Simulation summary

r2SCAN with HSE06 band edges predicts that the Cu interstitial (Cu_{i}) in orthorhombic CCa4N4 [Pnma] (in the growth environment that most promotes this defect) (remark: further charges may be stable) has a ΔEf(q = 0) with the Fermi energy at the VBM of 3.46 eV, a ΔEf(q = -1) with the Fermi energy at the VBM of 4.94 eV and a ΔEf(q = -2) with the Fermi energy at the VBM of 7.53 eV.
r2SCAN with HSE06 band edges gives a vacant Be site (VBe) in tetragonal silver beryllium tin sulfide (Ag2BeSnS4) [I-4] (in the growth environment that most promotes this defect) a ΔEf(q = 0) with the Fermi energy at the VBM of 1.60 eV and a ΔEf(q = -2) with the Fermi energy at the VBM of 3.35 eV.
r2SCAN with HSE06 band edges gives La substituting for Sr (LaSr) in double perovskite O6ScSr2Ta [P2_1/c] (in the growth environment that most promotes this defect) (remark: further charges may be stable) a ΔEf(q = +1) with the Fermi energy at the VBM of -4.25 eV.
r2SCAN with HSE06 band edges predicts that P substituting for C (PC) in 10H-carborundum [P3m1] (1a site (0, 0, 0.68), most favorable growth conditions for the defect) has a ΔEf(q = +1) with the Fermi energy at the VBM of 0.05 eV and a ΔEf(q = 0) with the Fermi energy at the VBM of 2.89 eV.
r2SCAN with HSE06 band edges gives C substituting for P (CP) in alpha-iron tetraphosphide (lattice site 4e (0.49, 0.22, 0.97), growth environment where the defect forms most readily) a ΔEf(q = 0) with the Fermi energy at the VBM of 2.29 eV and a ΔEf(q = -1) with the Fermi energy at the VBM of 3.07 eV.
r2SCAN with HSE06 band edges gives interstitial O in SrBe3O4 [P-62c] (in the growth that favours it most) a ΔEf(q = +1) with the Fermi energy at the VBM of 1.51 eV, a ΔEf(q = 0) with the Fermi energy at the VBM of 1.85 eV, a ΔEf(q = -1) with the Fermi energy at the VBM of 3.79 eV and a ΔEf(q = -2) with the Fermi energy at the VBM of 6.00 eV.
r2SCAN with HSE06 band edges gives Al substituting for Hf (AlHf) in triclinic hafnium titanium oxide (Hf7TiO16) [P1] (1a site (0.01, 0.52, 0.06), most favorable growth conditions for the defect) (remark: further charges may be stable) a ΔEf(q = +1) with the Fermi energy at the VBM of 1.32 eV, a ΔEf(q = 0) with the Fermi energy at the VBM of 2.35 eV and a ΔEf(q = -1) with the Fermi energy at the VBM of 3.29 eV.
r2SCAN with HSE06 band edges gives the Co interstitial (Co_{i}) in B-tantalum(V) oxide [C2/c] (in the growth environment that most promotes this defect) (remark: further charges may be stable) a ΔEf(q = +4) with the Fermi energy at the VBM of -8.54 eV, a ΔEf(q = +3) with the Fermi energy at the VBM of -7.66 eV, a ΔEf(q = +2) with the Fermi energy at the VBM of -5.47 eV and a ΔEf(q = +1) with the Fermi energy at the VBM of -2.28 eV.
r2SCAN+rVV10 with HSE06 band edges predicts that Mo substituting for W (MoW) in 2H-tungsten telluride (in the growth environment that most promotes this defect) (remark: further charges may be stable) has a ΔEf(q = 0) with the Fermi energy at the VBM of 0.01 eV.
r2SCAN with HSE06 band edges gives Mg substituting for Cu (MgCu) in monoclinic CdCu2GeS3Te [Cm] (in the growth environment that most promotes this defect) a ΔEf(q = +1) with the Fermi energy at the VBM of 0.14 eV and a ΔEf(q = 0) with the Fermi energy at the VBM of 1.33 eV.
r2SCAN+rVV10 with HSE06 band edges gives Ca substituting for Y (CaY) in orthorhombic yttrium magnesium aluminum selenide (YMgAlSe4) [Imma] (in the growth environment that most promotes this defect) (remark: further charges may be stable) a ΔEf(q = 0) with the Fermi energy at the VBM of 1.25 eV and a ΔEf(q = -1) with the Fermi energy at the VBM of 1.62 eV.
r2SCAN with HSE06 band edges gives a Ti self-interstitial (Ti_{i}) in triclinic hafnium titanate [P-1] (in the growth environment that most promotes this defect) (remark: further charges may be stable) a ΔEf(q = +4) with the Fermi energy at the VBM of -11.39 eV, a ΔEf(q = +3) with the Fermi energy at the VBM of -8.39 eV, a ΔEf(q = +2) with the Fermi energy at the VBM of -5.14 eV and a ΔEf(q = 0) with the Fermi energy at the VBM of 3.04 eV.